MnBO3 (space group No. 148) by HSE06 → total spin moment 1.0 μB per formula unit
IrPt (space group No. 12) by revTPSS → total spin moment 0.00 μB per formula unit
Cs8Pt (space group No. 87) by r2SCAN → total spin moment 0.00 μB per formula unit
Fe2Ni10AsP (space group No. 139) by WC (remark: another spin order may be lower) → total spin moment 9.59 μB per formula unit
MnPt15Cu4 (space group No. 123) by r2SCAN → total spin moment 0.00 μB per formula unit
LaMn6Ga2Sn4 (space group No. 191) by r2SCAN → total spin moment 0.00 μB per formula unit
D022 VPd3 (space group I4/mmm) by PBE (remark: not the ground state) → total spin moment 0.6 μB per formula unit
monoclinic Cr3Te4 by r2SCAN → total spin moment 10.00 μB per formula unit
Ca2CeO4 (space group No. 55) by HSE06 → total spin moment 0.00 μB per formula unit
Mn3Fe3Co2 (space group No. 115) by PBEsol (remark: doubtful; another spin order may be lower) → total spin moment 14.43 μB per formula unit
Hf3TaCd2B6 (space group No. 156) by r2SCAN → total spin moment 0.00 μB per formula unit
Sr5Sm2O8 (space group P-3m1) by r2SCAN (remark: 4f moments left out) → total spin moment 0.00 μB per formula unit